Simulation summary

MoRh2Pt in Ama2 | DFT (r2SCAN) | modulus of rigidity (G) 116 GPa | Young's modulus of elasticity 307 GPa | Poisson's ratio (μ) 0.33 | volumetric mass density 14.3 g/cm^3 | bulk modulus of elasticity 293 GPa | universal anisotropy index A^U 0.15
K7Mo3O13 in P1, #1 | r2SCAN+U | modulus of rigidity (G) 12 GPa | Young's modulus of elasticity 31 GPa
BaPtSb2 in Cmcm | r2SCAN+rVV10 | modulus of rigidity (G) 30.5 GPa | Young's modulus of elasticity 80.0 GPa | Poisson's ratio (μ) 0.31 | volumetric mass density 8.59 g/cm^3 | bulk modulus of elasticity 69.8 GPa | universal anisotropy index A^U 0.09
ScNiZn2 in Cmcm, #63 | DFT (r2SCAN) | modulus of rigidity (G) 32.0 GPa | Young's modulus of elasticity 87.3 GPa | Poisson's ratio (μ) 0.37 | volumetric mass density 6.46 g/cm^3 | bulk modulus of elasticity 108 GPa | universal anisotropy index A^U 3.4
V10Si6N in P-31m, #162 | DFT (r2SCAN) | modulus of rigidity (G) 142 GPa | Young's modulus of elasticity 349 GPa | Poisson's ratio (μ) 0.23 | volumetric mass density 5.51 g/cm^3 | bulk modulus of elasticity 214 GPa | universal anisotropy index A^U 0.02
Y2Co2In2C in C2/m, #12 | DFT (r2SCAN) | modulus of rigidity (G) 31.7 GPa | Young's modulus of elasticity 84.5 GPa | Poisson's ratio (μ) 0.33 | volumetric mass density 6.72 g/cm^3 | bulk modulus of elasticity 83.4 GPa | universal anisotropy index A^U 3.3
VNi15Sn4 in P4/mmm | DFT (r2SCAN) | modulus of rigidity (G) 93 GPa | Young's modulus of elasticity 241 GPa
KBaHfTaO6 in F-43m, #216 | DFT (r2SCAN) | modulus of rigidity (G) 117 GPa | Young's modulus of elasticity 291 GPa
Ge2MoN4 in P63/mmc | DFT (r2SCAN) | modulus of rigidity (G) 72 GPa | Young's modulus of elasticity 174 GPa
Sc4Pd7Ge6 in Im-3m, #229 | DFT (r2SCAN) | modulus of rigidity (G) 54.1 GPa | Young's modulus of elasticity 143 GPa | Poisson's ratio (μ) 0.32 | volumetric mass density 8.00 g/cm^3 | bulk modulus of elasticity 134 GPa | universal anisotropy index A^U 0.04
C11H9FN2O2 in P-1, #2 | r2SCAN+rVV10 | modulus of rigidity (G) 7.3 GPa | Young's modulus of elasticity 19.0 GPa | Poisson's ratio (μ) 0.30 | volumetric mass density 1.58 g/cm^3 | bulk modulus of elasticity 15.2 GPa | universal anisotropy index A^U 3.0
Cd2SnSe4 in I-4 | r2SCAN+rVV10 | modulus of rigidity (G) 16 GPa | Young's modulus of elasticity 42 GPa
MgCdZn2Te4 in I-4 | r2SCAN+rVV10 | modulus of rigidity (G) 18 GPa | Young's modulus of elasticity 48 GPa
MnIn2O4 in Fd-3m | r2SCAN+U | modulus of rigidity (G) 55.1 GPa | Young's modulus of elasticity 147 GPa | Poisson's ratio (μ) 0.34 | volumetric mass density 6.25 g/cm^3 | bulk modulus of elasticity 149 GPa | universal anisotropy index A^U 0.28
Y2CuAuGe2 in P3m1, #156 | DFT (r2SCAN) | modulus of rigidity (G) 51.4 GPa | Young's modulus of elasticity 131 GPa | Poisson's ratio (μ) 0.27 | volumetric mass density 8.10 g/cm^3 | bulk modulus of elasticity 90.1 GPa | universal anisotropy index A^U 0.79
Sc3C4 in P4/mnc, #128 | DFT (r2SCAN) | modulus of rigidity (G) 54 GPa | Young's modulus of elasticity 140 GPa
BaSrAuP in F-43m, #216 | r2SCAN+rVV10 | modulus of rigidity (G) 25.9 GPa | Young's modulus of elasticity 65.7 GPa | Poisson's ratio (μ) 0.27 | volumetric mass density 6.70 g/cm^3 | bulk modulus of elasticity 47.2 GPa | universal anisotropy index A^U 0.57
KRu2Sb2 in I4/mmm, #139 | r2SCAN+rVV10 | modulus of rigidity (G) 28 GPa | Young's modulus of elasticity 71 GPa
cerium oxyselenide in I4/mmm, #139 | DFT (r2SCAN) | modulus of rigidity (G) 28 GPa | Young's modulus of elasticity 76 GPa
NiPdTe6 in R-3, #148 | r2SCAN+rVV10 | modulus of rigidity (G) 25.1 GPa | Young's modulus of elasticity 67.3 GPa | Poisson's ratio (μ) 0.34 | volumetric mass density 7.84 g/cm^3 | bulk modulus of elasticity 70.3 GPa | universal anisotropy index A^U 0.60
Co5NiGa6 in Cmmm, #65 | DFT (r2SCAN) | modulus of rigidity (G) 84.5 GPa | Young's modulus of elasticity 219 GPa | Poisson's ratio (μ) 0.30 | volumetric mass density 9.08 g/cm^3 | bulk modulus of elasticity 179 GPa | universal anisotropy index A^U 0.82
ordered Hf0.5Ti1.5N in Amm2, #38 | DFT (r2SCAN) | modulus of rigidity (G) 112 GPa | Young's modulus of elasticity 285 GPa | Poisson's ratio (μ) 0.27 | volumetric mass density 7.42 g/cm^3 | bulk modulus of elasticity 209 GPa
T-Mg3Mn2Al18 | DFT (r2SCAN) | modulus of rigidity (G) 48.3 GPa | Young's modulus of elasticity 121 GPa | Poisson's ratio (μ) 0.25 | volumetric mass density 2.98 g/cm^3 | bulk modulus of elasticity 82.0 GPa | universal anisotropy index A^U 0.03
MnFeAs in P-62m, #189 | DFT (r2SCAN) | modulus of rigidity (G) 48 GPa | Young's modulus of elasticity 120 GPa
ordered CuIn0.5Al0.5SeS in P1, #1 | DFT (r2SCAN) | modulus of rigidity (G) 29.2 GPa | Young's modulus of elasticity 77.1 GPa | Poisson's ratio (μ) 0.32 | volumetric mass density 4.78 g/cm^3 | bulk modulus of elasticity 72.7 GPa | universal anisotropy index A^U 0.84
Nb6Zn7 in R-3m | DFT (r2SCAN) | modulus of rigidity (G) 99.2 GPa | Young's modulus of elasticity 247 GPa | Poisson's ratio (μ) 0.25 | volumetric mass density 8.40 g/cm^3 | bulk modulus of elasticity 162 GPa | universal anisotropy index A^U 0.03
Sr2Mg3Al in R-3m, #166 | DFT (r2SCAN) | modulus of rigidity (G) 21.7 GPa | Young's modulus of elasticity 53.0 GPa | Poisson's ratio (μ) 0.22 | volumetric mass density 2.62 g/cm^3 | bulk modulus of elasticity 31.6 GPa | universal anisotropy index A^U 0.21
MoPd5Au2 in I4/mmm, #139 | DFT (r2SCAN) | modulus of rigidity (G) 62.9 GPa | Young's modulus of elasticity 169 GPa | Poisson's ratio (μ) 0.35 | volumetric mass density 13.6 g/cm^3 | bulk modulus of elasticity 186 GPa | universal anisotropy index A^U 0.41
lithium scandate in Pnma, #62 | r2SCAN+rVV10 | modulus of rigidity (G) 83 GPa | Young's modulus of elasticity 201 GPa
LaTaNbRu2 in I-4m2, #119 | DFT (r2SCAN) | modulus of rigidity (G) 32.1 GPa | Young's modulus of elasticity 89.5 GPa | Poisson's ratio (μ) 0.39 | volumetric mass density 9.79 g/cm^3 | bulk modulus of elasticity 139 GPa | universal anisotropy index A^U 1.1
BaLaAl2Ge in Cmcm, #63 | DFT (r2SCAN) | modulus of rigidity (G) 27.3 GPa | Young's modulus of elasticity 66.1 GPa | Poisson's ratio (μ) 0.21 | volumetric mass density 4.71 g/cm^3 | bulk modulus of elasticity 36.2 GPa | universal anisotropy index A^U 0.80
Ba2GaSbAs in P21/m, #11 | r2SCAN+rVV10 | modulus of rigidity (G) 13.7 GPa | Young's modulus of elasticity 35.3 GPa | Poisson's ratio (μ) 0.29 | volumetric mass density 5.21 g/cm^3 | bulk modulus of elasticity 27.3 GPa